{"formula": "Sr4SiAs4", "sg": "P-43n", "xc": "r2SCAN+rVV10 shifted to the HSE06 gap", "direct absorption at 589 nm [per μm]": 4.4, "efficiency of an ideal solar cell 0.5 μm thick by direct absorption [%]": 23.0}
{"formula": "Cs₂TeAt₆", "sg": "Fm3̄m, No. 225", "xc": "r2SCAN+rVV10 shifted to the HSE06 gap", "direct absorption at 589 nm [per μm]": 30, "efficiency of an ideal solar cell 0.5 μm thick by direct absorption [%]": 22.5}
{"formula": "vacancy-ordered double perovskite cesium tellurium iodide", "xc": "r2SCAN+rVV10 shifted to the HSE06 gap", "direct absorption at 589 nm [per μm]": 0.00, "efficiency of an ideal solar cell 0.5 μm thick by direct absorption [%]": 15.9}
{"formula": "spinel Lu₂FeS₄", "xc": "r2SCAN shifted to the HSE06 gap", "direct absorption at 589 nm [per μm]": 0.00, "efficiency of an ideal solar cell 0.5 μm thick by direct absorption [%]": 3.8}
{"formula": "Cu6GeMoS8", "sg": "F-43m", "xc": "r2SCAN shifted to the HSE06 gap", "direct absorption at 589 nm [per μm]": 49, "efficiency of an ideal solar cell 0.5 μm thick by direct absorption [%]": 17.4}
{"formula": "CuAmF₆", "sg": "Fm3̄m, No. 225", "xc": "r2SCAN shifted to the HSE06 gap", "direct absorption at 589 nm [per μm]": 0.00, "efficiency of an ideal solar cell 0.5 μm thick by direct absorption [%]": 13.8}
{"formula": "K2CuAsBr6", "sg": "Fm-3m", "xc": "r2SCAN+rVV10 shifted to the HSE06 gap", "direct absorption at 589 nm [per μm]": 0.00, "efficiency of an ideal solar cell 0.5 μm thick by direct absorption [%]": 4.7}